First-principles data

When Sc6PtSn2 (space group P-62m) is calculated with DFT (r2SCAN), the density of states at the Fermi energy is 0.73 per eV per atom.

We ran DFT (r2SCAN) on Ba5SnGe2 (space group I4/mcm) and found that its density of states at the Fermi energy is 0.24 per eV per atom.

We ran DFT (r2SCAN) on LaCrAl11 (space group C2/m) and found that its density of states at the Fermi energy is 0.41 per eV per atom.

We ran DFT (r2SCAN) on Y5Si2Se2 (space group Cmce) and found that its density of states at the Fermi energy is 0.63 per eV per atom.

We ran DFT (r2SCAN) on Zr4CN (space group I41md) and found that its density of states at the Fermi energy is 0.62 per eV per atom.

When Ti2PtZn (space group I4/mmm) is calculated with DFT (r2SCAN), the density of states at the Fermi energy is 0.71 per eV per atom.

We ran DFT (r2SCAN) on Cu4SiP10 (space group R3m) and found that its density of states at the Fermi energy is 0.039 per eV per atom.

We ran r2SCAN+rVV10 on CaLa3S4 (space group Pm-3m) and found that its density of states at the Fermi energy is 0.42 per eV per atom.